DFT results

orthorhombic RuSeTe [No. 31] | PET-OMAD-S (machine-learned potential) | cell volume V (Z = 2) 121.9 Å³ | volume per atom 20.31 Å³
tetragonal AgGaTe2 [No. 122] | HSE | cell volume V 493.5 Å³ | number of formula units Z 4 | volume per atom 30.85 Å³
Fr2NbSeBr5 [I4mm] | PET-MAD-S 1.6+D3(BJ) (machine-learned potential) | cell volume V (Z = 2) 620.3 Å³ | volume per atom 34.46 Å³
orthorhombic BiNiTa [No. 51] | r²SCAN | cell volume V 126.1 Å³ | number of atoms in the cell 6
ScGaBN3 [P-3m1] | GGA-PBEsol | cell volume V 127.4 Å³ | number of formula units Z 2
cubic BN [No. 225] | MACE-MPA-0 (machine-learned potential) | cell volume V (Z = 4) 42.46 Å³
hexagonal Bi3O [No. 193] | TM | cell volume V 185.1 Å³ | number of atoms in the cell 8
tetragonal Ba4Cu4La4O23Ti4 [No. 123] | r2SCAN+U | cell volume V (39 atoms) 491.4 Å³ | volume per atom 12.60 Å³
trigonal Pd2SSe3 [No. 164] | rVV10 | cell volume V 245.2 Å³ | number of formula units Z 2
trigonal CNTi2 [No. 164] | MACE-MPA-0 (machine-learned potential) | cell volume V 118.2 Å³ | number of atoms in the cell 12 | volume per atom 9.847 Å³
Chevrel-phase Mo3S4 | r2SCAN+rVV10 | cell volume V (hexagonal axes, Z = 6) 796.7 Å³
tetragonal CoFeGa2Ir2Zr2 [No. 115] | MACE-MPA-0 (machine-learned potential) | cell volume V (Z = 1) 121.8 Å³ | volume per atom 15.22 Å³
B1 PbSe | optB86b-vdW | cell volume V 233.1 Å³ | number of formula units Z 4
tetragonal Cs2F5KORh [No. 107] | r²SCAN | cell volume V 372.8 Å³ | number of atoms in the cell 20
trigonal CdS7SeZn7 [No. 156] | r²SCAN | cell volume V 329.1 Å³ | number of formula units Z 1
orthorhombic GePt3Si [No. 63] | GGA-PBEsol | cell volume V (Z = 4) 309.3 Å³ | volume per atom 15.46 Å³
monoclinic As2Ca3Lu3PS3 [No. 8] | r2SCAN+D3(BJ) | cell volume V (Z = 2) 541.7 Å³
L10 CrPt [No. 123] | GGA-PBEsol | cell volume V (Z = 1) 26.87 Å³ | volume per atom 13.43 Å³
orthorhombic AgLaSeSrTe2 [No. 63] | r2SCAN+SOC | cell volume V (24 atoms) 744.2 Å³
monoclinic AsRh2SbSe2 [No. 4] | HSE | cell volume V (12 atoms) 222.8 Å³
monoclinic HgS4Tl2U [No. 10] | r2SCAN+rVV10 | cell volume V (8 atoms) 235.0 Å³
Y3Sn2Ge2 [Cmcm] | SG4 | cell volume V (28 atoms) 665.1 Å³ | volume per atom 23.75 Å³
dry ice (CO2) | LDA | cell volume V (12 atoms) 148.6 Å³
HgInF4 [P-1] | r²SCAN | cell volume V (12 atoms) 213.5 Å³
CePdP [P63/mmc] | r2SCAN+rVV10 | cell volume V 121.4 Å³ | number of formula units Z 2
monoclinic Ge3PtRu3Si [No. 6] | LDA | cell volume V 115.3 Å³ | number of atoms in the cell 8
cubic HgInNiRh [No. 216] | GGA-PBEsol | cell volume V (Z = 4) 250.4 Å³ | volume per atom 15.65 Å³
monoclinic CGe3Si [No. 8] | GGA-PBEsol | cell volume V 345.7 Å³ | number of atoms in the cell 20
monoclinic Mg2NbO3 [No. 12] | MACE-MPA-0 (machine-learned potential) | cell volume V 125.4 Å³ | number of formula units Z 2 | volume per atom 10.45 Å³
B2 CdSr | PBE+SOC | cell volume V (2 atoms) 65.56 Å³
rhombohedral Pd3S2Tl2 [No. 166] | r2SCAN+rVV10 | cell volume V (hexagonal axes) 413.7 Å³ | number of atoms in the cell 21 | volume per atom 19.70 Å³
hexagonal AuBa2Bi2Li [No. 187] | HSE | cell volume V 198.8 Å³ | number of atoms in the cell 6 | volume per atom 33.14 Å³